Calculated properties

compound & symmetry & case & theory & remark & E$_f$ [eV atom⁻¹] \\
\hline
NiIrCu$_2$ & P4mm & - & DFT-r2SCAN & - & 0.07 \\
HoPt$_2$Si & Pnma & - & DFT-r2SCAN & - & -1.27 \\
Cr9Ir & C2/m & - & PET-OMat-S (machine-learned potential) & - & 0.01 \\
HoCoGa & Pnma & - & DFT-r2SCAN & - & -0.48 \\
LiCu(SO$_4$)F (lithium copper fluorosulfate) & C2/c & - & DFT-r2SCAN & - & -1.70 \\
Ba$_3$MgSi$_8$ & R32 & - & DFT-r2SCAN & - & -0.28 \\
Ga$_4$AsSb$_3$ & Amm2 & - & DFT-r2SCAN & - & -0.26 \\
Ca$_5$Ag$_4$Zn & P4/mmm & - & DFT (LDA) & doubtful: it includes the strain energy of another functional's geometry & -0.29 \\
Rh$_7$Si & Fm-3m & - & PET-OMat-S (machine-learned potential) & - & -0.19 \\
Ba2Ca2O2SeTe & P3m1 & - & SevenNet-0 (machine-learned potential) & - & -2.21 \\
ZrNbV$_2$N$_4$ & P4/mmm & - & DFT-PBEsol & - & -1.30 \\
HfGe$_2$TiO$_8$ & Imm2 & - & LAK & doubtful: it includes the strain energy of another functional's geometry & -2.70 \\
Cu$_2$AlGaO$_4$ & P-3m1 & 1 + 1 superlattice & DFT-r2SCAN & - & -1.93 \\
InGaAlBSb4 & P222 & - & DFT-r2SCAN & - & 0.03 \\
Hf$_2$NbFe & Cmcm & - & DFT-r2SCAN & - & 0.06 \\
ZrTe$_2$Cl$_2$ & C2/m & - & vdW-DF3-opt1 & - & -1.26 \\
GdRh$_3$B$_2$ & P6/mmm & - & DFT-r2SCAN & - & -0.75 \\
Ba4PtTi2O10 & Cmce & - & DFT-r2SCAN & - & -2.90 \\
CdIn$_4$As$_4$S & R3m & - & PET-OMAD-S (machine-learned potential) & - & -0.27 \\
YScAu$_2$Ge$_2$ & P3m1 & - & AM05 & - & -0.82 \\
BaIrNiAs$_2$ & I-4m2 & - & rev-vdW-DF2 & doubtful: it includes the strain energy of another functional's geometry & -0.61 \\
Ca$_6$BiO$_6$ & I4/mmm & - & rev-vdW-DF2 & - & -2.85 \\
AuInSn & P-1 & - & DFT-r2SCAN & - & -0.12 \\
Sc$_5$Si$_2$Se$_2$ & Cmce & - & DFT-r2SCAN & - & -1.25 \\